Simulation summary

When CrNi₃S₄ in P4̄3m is calculated with HSE06, the unit cell volume (8 atoms) is 139.1 Å³ and the volume per atom is 17.38 Å³.
We ran GFN1-xTB (tight binding) on WMoS3Se in P3m1 (remark: doubtful: it relaxed to a cell whose proportions differ from the given one's by over 8%) and found that its unit-cell volume is 213.0 Å³ and its number of formula units Z is 2.
When Ge₃Sn₂SeTe₄ in Imm2 is calculated with GGA-PBEsol, the volume of the unit cell is 544.3 Å³ and the number of formula units Z is 2.
We ran HSE06 on Y4AsBiSb2 in Cmmm and found that its unit-cell volume is 459.5 Å³ and its number of atoms in the cell is 16.